Q: What does PBEsol give for the (100) face of Fe-Pt-Ni compound FePtNi2 (No. 139) (5.5 Å slab)?
A: The total magnetic moment per atom is 1.21 μB/atom.

Task: estimate the r2SCAN result for the Mo-Fe-Pt compound MoFePt2 (No. 139).
Answer: real part of the relative permittivity at 633 nm 5.6 and Im(ε) at 633 nm 33

Task: estimate the r2SCAN result for the Fe-Co compound FeCo4 (No. 166).
Answer: theoretical VBM–CBM gap 0.00 eV

Q: What does r2SCAN+rVV10 give for the (001) surface of LaYIn2Bi4 (Pm)?
A: The surface energy per unit area is 0.79 J/m².

Task: estimate the vdW-DF-C09 result for Bi at the Sb position in AsCu2SbSr (No. 129) (1/8 substitution) (remark: doubtful: it includes the strain energy of another functional's geometry).
Answer: ΔE_sub 0.57 eV

Task: estimate the PBEsol result for Na4SSe (R-3m).
Answer: formation energy per atom -1.05 eV atom⁻¹

Task: estimate the r2SCAN+rVV10 result for a statistically disordered mixed crystal of InxGa1−xAs (x = 0.889) (No. 216).
Answer: ΔE_mix 6.3 meV per atom, Ω (regular solution model) 0.127 eV per shared site, theoretical density 5.59 g cm⁻³ and excess volume over the linear Vegard interpolation between end members 0.0 %

Task: estimate the GLLB-SC result for BrI2 (No. 5) (under uniaxial strain of +0.5% in the [100] direction) (remark: doubtful).
Answer: hole effective mass (harmonic mean over directions) 1.027 m_0

Task: estimate the PET-OMat-S (machine-learned potential) result for ordered TaW0.5Mo1.5 (No. 123).
Answer: compression modulus 240 GPa

Q: What does r2SCAN+rVV10 give for Sr2CaAsN (P4/mmm)?
A: The K/G is 1.22, the longitudinal elastic wave velocity (v_l) is 5.41 km s⁻¹, the transverse elastic wave velocity v_t is 3.39 km s⁻¹, the mean acoustic wave velocity is 3.73 km s⁻¹, the Θ_D is 383 K and the minimum lattice thermal conductivity is 0.81 W/(m K).

Task: estimate the r2SCAN result for the Y-Mg-Cu compound Y2Mg3Cu9 (No. 21).
Answer: reflectance (λ = 450 nm) 51 %, reflectance (λ = 550 nm) 60 %, reflectance (λ = 633 nm) 72 % and reflectance (λ = 650 nm) 74 %

Task: estimate the r2SCAN result for strontium palladium copper arsenide (Sr2Pd4CuAs3) (No. 115).
Answer: arsenic 4p occupation number per atom 3.9 and As 4p-band center vs. E_F (occupied states) -3.56 eV